Computed values

Formula; Symmetry; System; Method; Remark; Result
AuOF; R-3; Cl on F's site, in equilibrium with the phases into which the crystal would decompose; r2SCAN with HSE06 band edges; -; "formation energy with Fermi level at valence band top (charge +1) 0.36 eV; formation energy with Fermi level at valence band top (charge 0) 0.64 eV"
Ag₂SnSeS₂; #36; fluorine substituting for selenium (FSe), growth conditions giving the lowest defect formation energy; r2SCAN+rVV10 with HSE06 band edges; -; "formation energy with Fermi level at valence band top (charge +1) 0.89 eV; formation energy with Fermi level at valence band top (charge 0) 1.46 eV; formation energy with Fermi level at valence band top (charge -1) 2.06 eV"
K2CdO2; Pbcn; Ho on Cd's site, in the growth that favours it most; r2SCAN with HSE06 band edges; -; "formation energy with Fermi level at valence band top (charge +1) -0.99 eV; formation energy with Fermi level at valence band top (charge 0) 1.68 eV"
Ga₄SbAs₃; #215; vacant antimony site (VSb), growth conditions giving the lowest defect formation energy; r2SCAN+rVV10 with HSE06 band edges; further charges may be stable; formation energy with Fermi level at valence band top (charge -3) 5.37 eV